[r²SCAN] Ag2GeTe3 (space group Cmc2_1): V/N = 31.4 Å3/atom
[r2SCAN+rVV10 with HSE06 band edges] Fm-3m Mg2Si(111) on a P-3m1 La2O3(01-11) substrate, coincidence cell 2: valence band discontinuity ΔE_v (positive if higher in Mg2Si) = 3.58 eV, conduction band discontinuity ΔE_c (positive if higher in Mg2Si) = -1.15 eV
[GGA-PBEsol] Pb3WO6 (space group Fm-3m): V/N = 15.7 Å3/atom
[r2SCAN+rVV10] Pnma LaLuO3(100)/Fm-3m Al(110) stack (remark: an idealized interface; this method failed its lab check): inverse interfacial capacitance density in the optical limit = 0.4 m²/F, EOT adder in the frozen-ion approximation = 0.1 angstrom
[r²SCAN] La2RuIrIn4 (space group Amm2): worst-axis resistivity scaling figure of merit ρ_0 × λ = 28.7 ×10⁻¹⁶ Ω m²
[GGA-PBEsol] Hf2CS MAX phase: incompressibility = 195 GPa
[HSE] NaUVO6 (space group P21/c): calculated energy band gap = 3.85 eV
[r2SCAN0] tetragonal Y2Ge2O7: net spin moment = 0.00 μB/atom